Crystal; Symmetry; Method; Conventional cell volume [Å³]; Number of atoms in the cell
SnZnCa; C2/m; r2SCAN+SOC; 287.3; 12